At the r2SCAN level, MgGaRhO4 [Imma] (temperature: 600 K) shows a κph ∥ a of 21 W/(m K), a κL,b of 26 W/(m K) and a phonon thermal conductivity parallel to c of 18 W/(m K).

According to r2SCAN, Y4TlIn3 [P4/mmm] has a colour parameter L* of 82, an a* value of 0.00, a b* value of -2 and a colour coordinate C* (CIELAB) of 2.

At the HSE06 + spin-orbit coupling level, conduction electrons in Tl2O [R-3m] shows a thermopower at 600 K for a doping level of 1e+18 cm⁻³ of -541 μV/K, a thermopower at 600 K for a doping level of 1e+19 cm⁻³ of -345 μV/K, a thermopower at 600 K for a doping level of 1e+20 cm⁻³ of -164 μV/K and a thermopower at 600 K for a doping level of 1e+21 cm⁻³ of -55 μV/K.

According to r2SCAN, LaV3O9 [C222_1] has an electron effective mass m* of 5.30 m_0.

According to r2SCAN+rVV10, C14H19CrNO2S2 [P-1] has an electron effective mass m* of 10.00 m_0.

According to HSE06, Gd2Rh3Al [R-3m] has a polycrystalline shear wave velocity of 2.201 km/s and an elastic-constant Debye temperature TD of 280.8 K.

At the HSE06 + spin-orbit coupling level, conduction electrons in BaAl2O4 [P6_322] shows a maximum PF/τ at room temperature of 2.7 ×10¹⁰ W/(m K² s), a maximum PF/τ at 600 K of 7.7 ×10¹⁰ W/(m K² s) and a maximum PF/τ at 900 K of 14 ×10¹⁰ W/(m K² s).

According to r2SCAN, Pt6AuAl [P4/mmm] has a worst-axis resistivity scaling figure of merit ρ0 × λ of 7.75 ×10⁻¹⁶ Ω m².

According to r2SCAN, LiAg2InCl6 [R3] has a splitting of the top two valence bands of 0.00 eV.

At the r2SCAN level, Rh4Pd2In2C [P4/mmm] shows a Rh 4d PDOS per atom integrated over occupied states of 8.1, an EF-referenced center of mass of the occupied Rh 4d partial DOS of -2.49 eV, a Pd 4d PDOS per atom integrated over occupied states of 9.3, an EF-referenced center of mass of the occupied Pd 4d partial DOS of -2.70 eV, an In 5s PDOS per atom integrated over occupied states of 1.1 and an EF-referenced center of mass of the occupied In 5s partial DOS of -6.26 eV.

At the r2SCAN + spin-orbit coupling level, Rb2UAs2S6 [C2/m] shows a valence-band spin splitting of 0.00 meV, a k-linear spin-splitting coefficient of the valence band of 0.00 eV Å, a CB spin splitting of 0.00 meV and a spin-splitting strength α in the conduction band of 0.00 eV Å.

At the r2SCAN level, Rh2Zn4GeSi [P-6m2] shows an absorption cross section per unit volume of a small sphere in water from 400 to 700 nm of 12 μm²/μm³ and an absorption cross section per unit volume of a small sphere in water from 700 to 1350 nm of 5.3 μm²/μm³.

According to DD-RSH-CAM, Zr on Y's site in Y3Cu3Sb4 [I-43d] has a (+1/0) defect level above the top of the valence band of 0.42 eV and a (+1/0) defect level below the bottom of the conduction band of 0.00 eV.

According to r2SCAN, ScAl7O12 [Pc] has a ρ_calc of 3.99 g/cm³, an energy relative to competing phases of 33 meV per atom and a crystal binding energy relative to isolated atoms of 6.51 eV per atom.

At the r2SCAN level, WNiRh2 [I4/mmm] shows an unscreened free-electron (Drude) plasma energy of 5.02 eV, a lowest bare plasma energy over all polarisations of 4.78 eV, a solar absorptance at zero transmittance of 36 %, a fraction of daylight transmitted by a 10-nm-thick film of 12 %, a hyperbolic bandwidth of 0.00 eV and an average interband ε₂ between 800 and 2500 nm of 44.

According to r2SCAN, Nb2MnRh3 [Cmmm] has a μ_Nb of -0.49 μ_B and a μ_Mn of 3.54 μ_B.

According to r2SCAN, Ta6CrRu5 [Cmmm] has a worst-axis resistivity scaling figure of merit ρ0 × λ of 16.6 ×10⁻¹⁶ Ω m² and a spin polarization of the current of 13 %.

According to r2SCAN, B82-Zr2Al has a modulus of elasticity in shear of 58.6 GPa, a tensile modulus of 149 GPa, a Poisson's coefficient ν of 0.27, a ρ_calc of 5.64 g/cm³, an incompressibility K of 107 GPa and an elastic anisotropy (universal index) of 0.22. As measured, Zr2Al (phase not stated) has a density of 5.654 g/cm³ (X-ray density).

At the HSE06 level, Rb2PdI6 [Fm-3m] shows a calculated smallest valence-to-conduction band separation at the same k-point of 0.41 eV, a calculated band gap with SOC of 0.33 eV and a calculated lowest direct energy gap with spin–orbit effects of 0.52 eV.

According to r2SCAN, Rb3LiTc2O8 [P-3m1] has an E above hull of 51 meV per atom, a crystal binding energy relative to isolated atoms of 4.62 eV per atom and a ρ_calc of 4.05 g/cm³.

According to HSE06, GaPaO4 [I4_1/a] has a calculated bandgap of 4.71 eV.

At the r2SCAN level, the (100) surface plane of Cr2AlGe3 [C2] shows a surface formation energy of 0.91 J m⁻².

According to r2SCAN with HSE06 band edges, a W vacancy (VW) in Mg3WO6 [R-3] (Wyckoff position 3b at (0, 0, 0.5)) has a (−4/−5) defect level above the top of the valence band of 3.39 eV, a (−4/−5) defect level below the bottom of the conduction band of 1.42 eV, a (−5/−6) defect level above the top of the valence band of 4.01 eV and a (−5/−6) defect level below the bottom of the conduction band of 0.80 eV.

According to r2SCAN, Dy2O2S [P-3m1] has an electron Fröhlich coupling constant of 1.66, a binding energy of the electron polaron of 98 meV, an electron polaron mass of 0.89 m_0, an αh of 2.34 and a binding energy of the hole polaron of 140 meV.

According to r2SCAN + spin-orbit coupling, VBr2 [P-3m1] has a MCA constant of 0.067 MJ/m³ and a MCA energy of 0.032 meV per magnetic atom.

According to LDA, Ba2Cu2BiSb [P-4m2] has a V/N of 27.6 Å³ per atom.

According to r2SCAN with HSE06's shift, Zn37Ga10.4O52.6 glass (remark: a learned potential made the glass) has a real part of the refractive index at 633 nm of 1.995.

At the r2SCAN level, MgRhIrGa [F-43m] shows a colour parameter L* of 76, an a* value of -2, a b* value of 5 and a colour coordinate C* (CIELAB) of 5.

At the r2SCAN level, Ga5N2As2Sb [R3m] shows an E_f of -0.07 eV per atom.

According to r2SCAN, BaAg6Si2 [P4/mmm] has an electric field gradient (EFG) Vzz at barium nuclei of 2.61 ×10²¹ V/m², a barium electric field gradient (EFG) asymmetry parameter of 0.00, a magnitude of e²qQ/h at the Ba site of 14.9 MHz, a maximum barium nuclear quadrupole resonance (NQR) frequency of 7.45 MHz, an electric field gradient (EFG) Vzz at silicon nuclei of 2.43 ×10²¹ V/m² and a silicon electric field gradient (EFG) asymmetry parameter of 0.00.

According to AM05+SOC, SrZrF6 [Fm-3m] has a calculated bandgap of 7.02 eV.

At the LDA level, CuSn3O4 [I4mm] shows a calculated bandgap of 0.00 eV.